[r2SCAN+rVV10] BiAgTlBr6 (P-31c, trigonal): volume = 32.6 Å³/atom